{"compound": "rutile GeO2", "space_group": "P42/mnm", "experiment": "heat capacity 50.166 J/(mol K) (tetragonal, 298 K)", "method": "r²SCAN", "isochoric heat capacity (50 K) [J/(mol K)]": 2.7, "isochoric heat capacity (100 K) [J/(mol K)]": 14.1, "isochoric heat capacity (200 K) [J/(mol K)]": 36.3, "isochoric heat capacity (298 K) [J/(mol K)]": 50.4, "isochoric heat capacity (600 K) [J/(mol K)]": 66.9, "isochoric heat capacity (1000 K) [J/(mol K)]": 71.7}
{"compound": "BaGdO2", "space_group": "No. 166", "method": "r²SCAN", "isochoric heat capacity (50 K) [J/(mol K)]": 24.0, "isochoric heat capacity (100 K) [J/(mol K)]": 51.2, "isochoric heat capacity (200 K) [J/(mol K)]": 79.6, "isochoric heat capacity (298 K) [J/(mol K)]": 89.6, "isochoric heat capacity (600 K) [J/(mol K)]": 97.2, "isochoric heat capacity (1000 K) [J/(mol K)]": 98.8}
{"compound": "Tl3ThF7", "space_group": "Cmcm", "method": "r²SCAN", "isochoric heat capacity (50 K) [J/(mol K)]": 107, "isochoric heat capacity (100 K) [J/(mol K)]": 177, "isochoric heat capacity (200 K) [J/(mol K)]": 236, "isochoric heat capacity (298 K) [J/(mol K)]": 255, "isochoric heat capacity (600 K) [J/(mol K)]": 270, "isochoric heat capacity (1000 K) [J/(mol K)]": 273}
{"compound": "X1-Tm2SiO5", "method": "r²SCAN", "isochoric heat capacity (50 K) [J/(mol K)]": 24.0, "isochoric heat capacity (100 K) [J/(mol K)]": 60.8, "isochoric heat capacity (200 K) [J/(mol K)]": 113.6, "isochoric heat capacity (298 K) [J/(mol K)]": 143.2, "isochoric heat capacity (600 K) [J/(mol K)]": 180.0, "isochoric heat capacity (1000 K) [J/(mol K)]": 192.0}
{"compound": "SrMg2S3", "space_group": "No. 164", "method": "r²SCAN", "isochoric heat capacity (50 K) [J/(mol K)]": 27.0, "isochoric heat capacity (100 K) [J/(mol K)]": 81.0, "isochoric heat capacity (200 K) [J/(mol K)]": 125.4, "isochoric heat capacity (298 K) [J/(mol K)]": 138.0, "isochoric heat capacity (600 K) [J/(mol K)]": 146.4, "isochoric heat capacity (1000 K) [J/(mol K)]": 148.8}
{"compound": "Ba2MgGa2P4", "space_group": "No. 12", "method": "r²SCAN", "isochoric heat capacity (50 K) [J/(mol K)]": 68.4, "isochoric heat capacity (100 K) [J/(mol K)]": 135.9, "isochoric heat capacity (200 K) [J/(mol K)]": 191.7, "isochoric heat capacity (298 K) [J/(mol K)]": 207.9, "isochoric heat capacity (600 K) [J/(mol K)]": 220.5, "isochoric heat capacity (1000 K) [J/(mol K)]": 223.2}
{"compound": "HfNH", "space_group": "F-43m", "method": "r²SCAN", "isochoric heat capacity (50 K) [J/(mol K)]": 9.3, "isochoric heat capacity (100 K) [J/(mol K)]": 19.5, "isochoric heat capacity (200 K) [J/(mol K)]": 32.7, "isochoric heat capacity (298 K) [J/(mol K)]": 42.0, "isochoric heat capacity (600 K) [J/(mol K)]": 59.7, "isochoric heat capacity (1000 K) [J/(mol K)]": 68.1}
{"compound": "Ag3NbSe2S2", "space_group": "Cmm2", "method": "r2SCAN+rVV10", "isochoric heat capacity (50 K) [J/(mol K)]": 74.4, "isochoric heat capacity (100 K) [J/(mol K)]": 128.0, "isochoric heat capacity (200 K) [J/(mol K)]": 172.8, "isochoric heat capacity (298 K) [J/(mol K)]": 186.4, "isochoric heat capacity (600 K) [J/(mol K)]": 196.0, "isochoric heat capacity (1000 K) [J/(mol K)]": 198.4}
{"compound": "monoclinic BiScO3", "method": "r²SCAN", "isochoric heat capacity (50 K) [J/(mol K)]": 21.0, "isochoric heat capacity (100 K) [J/(mol K)]": 45.5, "isochoric heat capacity (200 K) [J/(mol K)]": 83.0, "isochoric heat capacity (298 K) [J/(mol K)]": 101.0, "isochoric heat capacity (600 K) [J/(mol K)]": 118.0, "isochoric heat capacity (1000 K) [J/(mol K)]": 122.0}